AlTi₂C [R-3m, no. 166] by OFR2 -> cell volume V (hexagonal axes) 165.5 Å³, number of atoms in the cell 12, volume per atom 13.79 Å³
Na₂S₂O₃ [Pnma, no. 62] by r²SCAN -> unit cell volume (28 atoms) 461.7 Å³
MgIr2Al2 [I4/mmm] by r²SCAN+rVV10 -> cell volume 142.6 Å³, number of atoms in the cell 10
Ni₄ZnO₅ [R-3m, no. 166] by r²SCAN+U -> volume of the unit cell (hexagonal axes, Z = 3) 277.8 Å³
LiAgSe [F-43m] by HSEsol -> unit cell volume 232.9 Å³, number of atoms in the cell 12, volume per atom 19.41 Å³
Zn₇S₂Se₂Te₃ [C2/m, no. 12] by GGA-PBEsol -> cell volume V 550.8 Å³, number of formula units Z 2, volume per atom 19.67 Å³
SiTe [R-3m, no. 166] by LDA -> unit cell volume (hexagonal axes) 289.4 Å³, number of formula units Z 6
Y2Ni11Al6 [R-3m] by r²SCAN -> cell volume V (hexagonal axes, 57 atoms) 759.8 Å³
Zn₄SeSPo₂ [I-4, no. 82] by r²SCAN -> cell volume V 413.8 Å³, number of atoms in the cell 16
In₉LaCa₂ [P4/mmm, no. 123] by r²SCAN -> volume of the conventional unit cell 313.3 Å³, number of formula units Z 1, volume per atom 26.11 Å³
Al₁₀NiCo₃Ti₂ [Amm2, no. 38] by r²SCAN -> unit cell volume (32 atoms) 433.2 Å³
VAlO₃ [R3c, no. 161] by r²SCAN+U -> cell volume (hexagonal axes, 30 atoms) 279.9 Å³, volume per atom 9.330 Å³
NiCoNb₂Si₄ [Pm, no. 6] by GGA-PBEsol -> unit cell volume 103.5 Å³, number of formula units Z 1, volume per atom 12.94 Å³
CaYIr2 [P4/mmm] by GGA-PBEsol -> unit cell volume (Z = 1) 76.72 Å³, volume per atom 19.18 Å³
Fe₃Ta₂Hf [P4/mmm, no. 123] by PET-OMat-S (machine-learned potential) -> conventional cell volume 88.53 Å³, number of atoms in the cell 6
InAcSe₂ [R-3m, no. 166] by TM -> cell volume V (hexagonal axes, Z = 3) 397.5 Å³
Sn₂La [Cmmm, no. 65] by SevenNet-0 (machine-learned potential) -> volume of the unit cell 352.4 Å³, number of atoms in the cell 12
ScSbSe₂Te [R3m, no. 160] by PBE+D3(BJ) -> volume of the unit cell (hexagonal axes, 15 atoms) 393.4 Å³, volume per atom 26.22 Å³
FeMnAgCl₆ [R3, no. 146] by r²SCAN+U+rVV10 -> unit-cell volume (hexagonal axes) 599.4 Å³, number of formula units Z 3
NbSCl [Pmmn, no. 59] by vdW-DF3-opt2 -> volume of the conventional unit cell 115.6 Å³, number of atoms in the cell 6
CaCu4Zn5In2 [P4/mbm] by r²SCAN -> cell volume V 373.4 Å³, number of atoms in the cell 24, volume per atom 15.56 Å³
ZnO by GGA-PBE -> unit cell volume 48.82 Å³, number of formula units Z 2, volume per atom 12.21 Å³
NiPtGeSi [Pm, no. 6] by GGA-PBE -> unit cell volume (8 atoms) 116.8 Å³
PdCo₃N [Pm-3m, no. 221] by r²SCAN -> volume of the conventional unit cell 54.44 Å³, number of formula units Z 1, volume per atom 10.89 Å³